First-principles data

[PBEsol] Fe2Ni5 [R-3m]: volume of the conventional unit cell (hexagonal axes, 21 atoms) = 222.2 Å³, volume per atom = 10.58 Å³